Compound  Space group  Case  Method  Remark  Result  measured
Gd3InO6  Cmc21  for T = 600 K  r2SCAN  -  phonon frequency below which 50% of the heat is carried 46 cm^-1; phonon frequency below which 90% of the heat is carried 155 cm^-1  -
defect stannite ZnGa2Se4  I-42m  -  r2SCAN  -  in-plane electron effective mass m*ab 0.16 m_e; me*[001] 0.19 m_e  -
cubic Mo3Ga (110) grown on tetragonal niobium phosphide (001), lattice match 2  -  -  r2SCAN+rVV10  -  minimum interfacial distance 2.46 angstrom  -
chromium thiophosphate  C2/m  -  r2SCAN+rVV10  -  rms vibrational amplitude of Cr in the a direction at 298 K 0.078 angstrom; √⟨u_b²⟩ of Cr at 298 K 0.085 angstrom; √⟨u_c²⟩ of Cr at 298 K 0.108 angstrom; rms vibrational amplitude of P in the a direction at 298 K 0.077 angstrom; √⟨u_b²⟩ of P at 298 K 0.092 angstrom; √⟨u_c²⟩ of P at 298 K 0.105 angstrom  -
CoPt  P4/nmm  -  PBEsol  -  D(E) averaged from about 0.2 eV below to about 0.2 eV above EF 0.965 states/eV per atom; mean Fermi speed 3.919 10⁵ m/s; spin polarisation near the Fermi level -45.82 %; GH 116.1 GPa; isotropic Young's modulus in the Voigt–Reuss–Hill (VRH) scheme 303.0 GPa; elastic stiffness constant C11 479.6 GPa  CoPt (phase not stated): Young's modulus = 196.13 GPa (tempered after quenching, partly ordered)
CuAgAlFeS4  P2  2 + 2 superlattice  N12-SX  not the ground state  largest single-site spin moment (m_max) 3.640 Bohr magnetons  -
Al2O3  C2/m  electrons  r2SCAN with spin–orbit coupling  -  Seebeck coefficient at 900 K and a carrier concentration of 1e+18 cm⁻³ -528 uV/K; Seebeck coefficient at 900 K and a carrier concentration of 1e+19 cm⁻³ -332 uV/K; Seebeck coefficient at 900 K and a carrier concentration of 1e+20 cm⁻³ -151 uV/K  -
Sc2TiZnC  P4/mmm  -  r2SCAN  -  spectral reflectance R(λ) at 450 nm 50 %; spectral reflectance R(λ) at 550 nm 46 %; spectral reflectance R(λ) at 633 nm 45 %; spectral reflectance R(λ) at 650 nm 46 %  -